r2SCAN+U run on Ba2GdUO6 (C2/m) finished: unit cell volume (20 atoms) = 335.8 Å³